Computed values

Calculations on Au12CrPd3 (P4/mmm, tetragonal) with r2SCAN yield an avg. Bader vol. (Cr) of 11.3 Å³, an avg. Bader vol. (Pd) of 15.4 Å³ and an avg. Bader vol. (Au) of 17.7 Å³.